First-principles data

## SiSe$_2$ (space group C2/c)
HSE06+D3 results
calculated least direct gap: 2.18 eV
calculated band gap with spin-orbit coupling: 2.19 eV
density: 4.03 g/cm³
energy above competing phases: 31 meV/atom
lab value: SiSe2 (Ibam): density 3.65 g/cm³; SiSe2 (phase not stated): band gap 2.4 eV

## GaGeSiP (space group R3m)
DFT-r2SCAN results
calculated least direct gap: 1.36 eV

## Ca$_3$Pu$_2$TaN$_6$ (calcium plutonium tantalum nitride) (space group C2/m)
DFT-HSE06 results
calculated least direct gap: 0.24 eV

## OsBr2F2 (space group Cmmm)
DFT-HSE06 results
calculated least direct gap: 2.46 eV

## In$_2$GeSe$_4$ (space group C2/m)
GW (G₀W₀@HSE06) results
calculated least direct gap: 1.10 eV
quasiparticle weight at valence top: 0.78
quasiparticle weight at conduction bottom: 0.79
calculated band gap with spin-orbit coupling: 0.74 eV
calculated least direct gap with spin-orbit coupling: 1.09 eV

## Ga$_3$Al$_7$Se$_{15}$ (gallium aluminum selenide) (space group Cc)
DFT-r2SCAN results
calculated least direct gap: 2.05 eV

## AlTi$_2$O$_5$ (aluminum titanium oxide) (space group Cmcm)
DFT-HSE06 results
calculated least direct gap: 0.67 eV

## CoSb$_3$ skutterudite, r²SCAN-relaxed geometry
PBEsol-1/2 results
calculated least direct gap: 0.20 eV
lab value: band gap 0.04 eV (skutterudite, single crystal, Shubnikov-de Haas)

## MnGa$_2$Cl$_4$ (manganese gallium chloride) (space group Pbam)
DFT-HSE06 results
calculated least direct gap: 3.29 eV

## SrVF$_5$ (strontium vanadium fluoride) (space group C2/c)
DFT-HSE06 results
calculated least direct gap: 3.67 eV

## SnGeS$_4$ (space group P2/m)
DFT-HSE06 results
calculated least direct gap: 1.79 eV

## Hg3BeSe4 (space group P-43m)
DFT-HSE06 results
calculated least direct gap: 0.85 eV